Calculated properties

1. SrBi2Al2O7 (R32, #155), Sn_Bi defect, 1 in 8: DFT (LDA) net spin moment of the cell 1 μB, largest spin moment on one atom 0.350 μB
2. Gd7O12 (R-3, #148), S_O defect (3-fold site), 1 in 24: DFT-PBEsol net spin moment of the cell 98 μB, largest spin moment on one atom 6.853 μB
3. ordered In0.6Ga0.4N (Imm2, #44), neutral V_In defect (site 2 of 2), 30-atom cell: DFT (LDA) net spin moment of the cell 3 μB, largest spin moment on one atom 0.824 μB
4. CrRuFeGe (R3m, #160), neutral Fe_Cr defect, 32-atom cell: DFT-r2SCAN (remark: doubtful: the moment doesn't fit the electron count, so bands are partly filled on this k-mesh) net spin moment of the cell 2.869 μB, largest spin moment on one atom 3.022 μB
5. BaNiO2 (Cmcm, #63), Ir_Ni defect, 1 in 8: r2SCAN+rVV10 net spin moment of the cell 1 μB, largest spin moment on one atom 0.378 μB
6. W3MoS4Se2Te2 (P3m1, #156), Cl_S defect (site 4 of 4), 1 in 16: rVV10 (remark: doubtful) net spin moment of the cell 0.236 μB, largest spin moment on one atom 0.034 μB
7. Mg3ZnGe2O8 (R-3m, #166), Sb_Ge defect, 1 in 4: DFT-PBEsol (remark: doubtful) net spin moment of the cell 0.121 μB, largest spin moment on one atom 0.025 μB
8. CaC2-type barium peroxide, Sc_Ba defect, 8.33% Sc: DFT-r2SCAN net spin moment of the cell 1 μB, largest spin moment on one atom 0.645 μB
9. Zn2NBr (Pna21, #33), C_N defect, 1 in 8: DFT-PBEsol net spin moment of the cell 1 μB, largest spin moment on one atom 0.383 μB
10. B-V2O5 (C2/c), N substituting for O (site 1 of 3), 10% N: LDA+U net spin moment of the cell 1 μB, largest spin moment on one atom 0.550 μB
11. K2Cr2O7 (C2/c), neutral O vacancy (site 4 of 4), 44-atom cell: TM (remark: doubtful: the run may have ended in a false, metastable or unconverged electronic or spin state) net spin moment of the cell 0.000 μB, largest spin moment on one atom 0.060 μB
12. WAlO4 (C2/m, #12), Sb_W defect, 1 in 6: DFT-HSE06 (remark: doubtful) net spin moment of the cell 1 μB
13. AgCrTiS4 (I212121, #24), As_S defect (next to 1 Ag, 2 Cr and 1 Ti), 1 in 16: DFT (LDA) net spin moment of the cell 10.97 μB, largest spin moment on one atom 2.997 μB
14. La2H2Cl3I (P3m1, #156), neutral F_i defect, 32-atom cell: rVV10 (remark: doubtful: the moment doesn't fit the electron count, so bands are partly filled on this k-mesh) net spin moment of the cell 0.778 μB, largest spin moment on one atom 0.201 μB
15. cooperite (platinum(II) sulfide), B_Pt defect, 1 in 16: DFT-r2SCAN net spin moment of the cell 1 μB, largest spin moment on one atom 0.381 μB
16. SrRuCoO6 (P312), neutral O vacancy, 27-atom cell: AM05 (remark: doubtful: the moment doesn't fit the electron count, so bands are partly filled on this k-mesh) net spin moment of the cell 2.861 μB, largest spin moment on one atom 0.801 μB